Computed values

At the the study of a defect (r²SCAN, against HSE06's band edges) level, interstitial oxygen in rhombohedral BiAlO3 (R3c, No. 161) shows a formation energy of the defect with the Fermi level at mid-gap, under growth conditions that favour it of 3.29 eV and an interstitial formation energy at mid-gap (elemental reference) of 2.19 eV.
According to the study of a defect (r²SCAN, against HSE06's band edges, with one trapped carrier's self-interaction removed), the lithium interstitial in NdAlO3 (R-3c, No. 167) has a formation energy of the defect with the Fermi level at mid-gap, under growth conditions that favour it of 2.06 eV and a formation energy of interstitial Li at mid-gap, referenced to elemental Li of 1.81 eV.
According to the study of a defect (r²SCAN, against HSE06's band edges), interstitial Al in Cu2CdGeSeS3 (Cm) has a formation energy of the defect with the Fermi level at mid-gap, under growth conditions that favour it of 3.78 eV and an interstitial formation energy at mid-gap (elemental reference) of 1.46 eV.
According to the study of a defect (r²SCAN, against HSE06's band edges), the hydrogen interstitial in Ga3AlSbAs3 (Pmm2, No. 25) has a formation energy of the defect with the Fermi level at mid-gap, under growth conditions that favour it of 1.93 eV.